DFT results

wurtzite aluminum antimonide was studied in LDA, where its unit cell volume equals 113.5 Å³ and its number of formula units Z equals 2.

Within EAM (force field), Co4Cu3Al7 (No. 156) (remark: doubtful: it relaxed to a cell whose proportions differ from the given one's by over 8%) is found to have a conventional cell volume (14 atoms) of 195.0 Å³ and a volume per atom of 13.93 Å³.

AgScIr2O6 (C2/m) was studied in r2SCAN, where its volume of the conventional unit cell equals 1894 Å³ and its number of formula units Z equals 16.

RuSn (No. 221) was studied in HSE06, where its cell volume V (2 atoms) equals 32.49 Å³.

Hf2Nb5N7 (No. 12) was studied in PET-OMAD-S (machine-learned potential), where its cell volume equals 301.4 Å³ and its number of atoms in the cell equals 28.

Within r2SCAN, PbGe9 (No. 119) is found to have a cell volume of 489.5 Å³, a number of atoms in the cell of 20 and a volume per atom of 24.48 Å³.

NbMnPtAl (No. 216) was studied in OFR2, where its volume of the conventional unit cell equals 231.0 Å³ and its number of atoms in the cell equals 16.

AgCuAl2 (Pmmm) was studied in PBEsol, where its unit cell volume equals 58.69 Å³, its number of formula units Z equals 1 and its volume per atom equals 14.67 Å³.

Ca3Dy3(BO3)5 (No. 186) was studied in PBEsol, where its unit cell volume (52 atoms) equals 555.9 Å³.

Within WC, HgCN2 (R-3m) is found to have a conventional cell volume (hexagonal axes) of 168.3 Å³, a number of formula units Z of 3 and a volume per atom of 14.03 Å³.

Y5Nb2O12 (C2/m) was studied in MACE-MPA-0 (machine-learned potential), where its volume of the conventional unit cell equals 521.7 Å³ and its number of formula units Z equals 2.

Within HSE06, Li8SF6 (No. 148) is found to have a unit-cell volume (hexagonal axes) of 478.0 Å³, a number of formula units Z of 3 and a volume per atom of 10.62 Å³.

Within PW91, cubic titanium monocarbide is found to have a unit cell volume of 81.45 Å³ and a number of formula units Z of 4.

Within CHGNet 0.3.0 (machine-learned potential), half-Heusler LuPtSb (F-43m) is found to have a unit-cell volume (Z = 4) of 278.7 Å³ and a volume per atom of 23.23 Å³.

Within MACE-MPA-0 (machine-learned potential), TaNbC2 (No. 187) is found to have a volume of the conventional unit cell of 52.24 Å³ and a number of atoms in the cell of 4.

Within PET-OMAD-S (machine-learned potential), Mg3Zn2Sn (No. 123) is found to have a unit cell volume (Z = 1) of 115.5 Å³ and a volume per atom of 19.25 Å³.

Mg3ReH7 (No. 194) was studied in PBEsol, where its cell volume (22 atoms) equals 210.3 Å³.

Within SevenNet-l3i5+D3(BJ) (machine-learned potential), LaHBrI (No. 160) is found to have a unit-cell volume (hexagonal axes) of 332.7 Å³ and a number of formula units Z of 3.

Within r2SCAN, MgGeAs2 (P3m1) is found to have a unit cell volume (Z = 1) of 100.8 Å³ and a volume per atom of 25.20 Å³.

Within r2SCAN+rVV10, ScIrSbTe5 (C2/m) is found to have a unit cell volume (96 atoms) of 2765 Å³.

Within rVV10, Pt3TiTeSe7 (No. 8) is found to have a unit-cell volume (Z = 2) of 556.4 Å³.

KRhSn2S6 (No. 162) was studied in r2SCAN, where its unit cell volume equals 272.3 Å³ and its number of atoms in the cell equals 10.

ZrNi2In3 (No. 191) was studied in PBEsol, where its volume of the unit cell equals 108.3 Å³ and its number of formula units Z equals 1.

Within EAM (force field), W2Cu5Pt7Ni2 (No. 121) (remark: doubtful: it relaxed to a cell whose proportions differ from the given one's by over 8%) is found to have a unit cell volume of 431.5 Å³, a number of atoms in the cell of 32 and a volume per atom of 13.48 Å³.